First-principles data

Within r2SCAN+U and HSE06, CrVO4-type TiPO4 (Cmcm) is found to have a total (electronic + ionic) dielectric constant of 8.9.
Vac(N) in chalcopyrite CaGeN2 (in equilibrium with the phases into which the crystal would decompose) was studied in r2SCAN with HSE06 band edges (remark: The perfect crystal gains by a distortion that a defect or a carrier set off in another calculation, so it is probably unstable at 0 K, and these numbers are for the undistorted form), where its formation energy at the VBM for charge state +3 equals -1.13 eV, its formation energy at the VBM for charge state +2 equals -0.72 eV, its formation energy at the VBM for charge state +1 equals -0.27 eV, its formation energy at the VBM for charge state 0 equals 2.04 eV, its formation energy at the VBM for charge state -1 equals 4.48 eV and its formation energy at the VBM for charge state -2 equals 8.64 eV.
Within r²SCAN, the (001) facet of Zr4N5 (zirconium nitride) (I4/m) is found to have a work function Φ of 2.81 eV.
zinc monoantimonide (010) (Pbca) on copper tantalum telluride (110) (P-43m) was studied in r2SCAN+rVV10 with HSE06 band edges, where its valence band discontinuity ΔEv (positive if higher in the film) equals 0.62 eV.
The (11-20) facet of SrGa2Si2 (strontium gallium silicide) (P-3m1) (6.3 Å film) was studied in MS-PBEl, where its calculated VBM–CBM gap equals 0.00 eV.
ordered Ta0.5Nb0.5MoP2 (Amm2) was studied in GGA-PBEsol, where its softest optical mode frequency at q = 0 (negative if unstable) equals 114.6 cm-1, its e-ph coupling constant equals 0.264 and its electron mean free path λ (300 K) equals 8.470 nm.
Within r²SCAN, FeCoAs6 (C2/m) is found to have a calculated VBM–CBM gap of 0.00 eV.
Within r²SCAN, the 119Sn Mössbauer parameters of NiSnS2O8 (C2/m) is found to have a Sn isomer shift relative to CaSnO3 or SnO2 of 4.67 mm/s, an electric quadrupole splitting at the tin nucleus of 0.64 mm/s, a main component Vzz of the EFG tensor at Sn of -7.68 ×10²¹ V/m² and an asymmetry parameter η of the Sn EFG tensor of 0.06.
Ca3Au2Si3 (Cmcm) was studied in r²SCAN, where its ωp equals 3.09 eV, its root mean square (RMS) electron velocity on the Fermi surface equals 4.96 ×10⁵ m/s, its electrical resistivity times electron MFP equals 27.0 ×10⁻¹⁶ Ω m², its min. plasma freq. equals 1.49 eV, its maximum plasma frequency equals 4.14 eV and its resistivity–mean free path product along the best axis equals 17.0 ×10⁻¹⁶ Ω m².
SrTaO2N (Ima2) was studied in r²SCAN, where its NLO coefficient d_powder equals 5.29 pm/V, its largest nonlinear optical coefficient d with fundamental and second harmonic polarised in the same direction equals 9.40 pm/V and its Miller's delta equals 0.027 pm/V.
quartz-type BAsO4 (P3121) was studied in r²SCAN, where its piezoelectric stress coefficient e33 maximized over crystal orientation equals 0.19 C/m2, its piezoelectric coefficient d33 maximized over crystal orientation equals 1.9 pC/N, its maximum shear piezoelectric coefficient d equals 4.0 pC/N, its magnitude of the hydrostatic piezoelectric strain constant equals 0.0 pC/N, its maximum longitudinal piezoelectric voltage coefficient equals 33.0 mV m/N and its largest squared electromechanical coupling coefficient for thickness vibration equals 0.4 %.
CaPd4InSn2 (R-3m) was studied in r²SCAN, where its reflectivity at 450 nm equals 42 %, its reflectivity at 550 nm equals 45 %, its reflectivity at 633 nm equals 52 % and its reflectivity at 650 nm equals 53 %.
Within r²SCAN, LaInGe2 (lanthanum indium germanide) (P42mc) is found to have a wavelength of the reflectance dip of 510 nm and a reflectance at the dip minimum of 53 %.
As measured, Mn3CuN (tetragonal, P4/mmm) has an ordered moment of 1.12 μB (for Mn, Mn III site, approximate). manganese copper nitride (P-4m2) was studied in HSE, where its average DOS within approximately ±0.4 eV of the Fermi level equals 0.313 states/eV per atom and its largest single-site spin moment (m_max) equals 3.838 Bohr magnetons.
Y3Rh4Ga2 intermetallic (C2/m) was studied in r²SCAN, where its per-atom electron population of the occupied Y(4d) states equals 1.9, its centre of gravity of the occupied Y 4d states with respect to the Fermi energy equals -2.37 eV, its per-atom electron population of the occupied Rh(4d) states equals 8.4, its centre of gravity of the occupied Rh 4d states with respect to the Fermi energy equals -2.44 eV, its per-atom electron population of the occupied Ga(4s) states equals 1.2 and its centre of gravity of the occupied Ga 4s states with respect to the Fermi energy equals -7.08 eV.
MnNi6Rh (P4/mmm) was studied in r²SCAN, where its reflectivity at 450 nm equals 63 %, its reflectivity at 550 nm equals 65 %, its reflectivity at 633 nm equals 65 % and its reflectivity at 650 nm equals 66 %.
Vac(O) in ordered Zr0.75Ti0.25O2 (I-42m) (site 8i at 0.21 0.21 0.16, in the growth that favours it most) was studied in r2SCAN with HSE06 band edges (remark: further charges may be stable), where its formation energy at the VBM for charge state +2 equals -5.97 eV, its formation energy at the VBM for charge state +1 equals -1.92 eV and its formation energy at the VBM for charge state 0 equals 2.11 eV.
Within r2SCAN+U, CaNi2O4 (calcium nickel oxide) (P2/c) is found to have an average Ca vibrational frequency ωav of 222 cm-1, an average Ni vibrational frequency ωav of 306 cm-1 and an average O vibrational frequency ωav of 446 cm-1.
A small hole polaron in stephanite (Ag5SbS4) was studied in r²SCAN (remark: no self-trapped carrier was found), where its polaron self-trapping energy equals 0.00 eV.
Within r²SCAN, MgNiRuGe (magnesium nickel ruthenium germanide) (F-43m) is found to have an Im ε_inter at ħω = 3 eV of 12 and an Im ε_inter at ħω = 5 eV of 10.
La2IrPd3Sn4 intermetallic (P-4m2) was studied in r²SCAN, where its ρλ along the worst axis equals 33.6 ×10⁻¹⁶ Ω m².
LuBiO3 (lutetium bismuth oxide) (R-3) was studied in r²SCAN, where its hole eff. mass (ab plane) equals 2.7 m_0 and its c-axis hole effective mass equals 8.4 m_0.
Within r²SCAN, Sr2Rh3Zn (R-3m) is found to have a shear elastic modulus of 36.8 GPa, an E of 98.4 GPa, a Poisson's ratio ν of 0.34, a density of 7.97 g/cm³, a bulk modulus of 99.7 GPa and a universal anisotropic index of 0.31.
Within AMSET, without screening, in r2SCAN with spin-orbit coupling, Y3GaS6 (Cmc21) (temperature: 900, carriers: electrons, doping: 19) is found to have an n-type carrier mobility at 900 K computed with AMSET of 3 cm²/(V s), a Seebeck coefficient calculated with AMSET at 900 K and an electron concentration of 10¹⁹ cm⁻³ of -510 uV/K and an AMSET-calculated power factor (PF) at 900 K, maximised over electron concentration of 6.4 μW/(cm K²).